Within GGA-PBEsol, hexagonal CaAlAsO (space group #186) is found to have a hole mass (harmonic mean over directions) of 0.324 m_e.